Computed values

Formula & Symmetry & Method & Unit cell volume (Z = 16) [Å³] \\
\hline
Y2ZrGeTe6 & Cm & r2SCAN+rVV10 & 5211 \\